Computed values

When rodolicoite (iron phosphate) is calculated with r2SCANh, the band gap calculated with the r2SCANh hybrid functional is 3.68 eV and the offset of the lowest direct bandgap above the fundamental bandgap with the r2SCANh hybrid functional is 0.00 eV.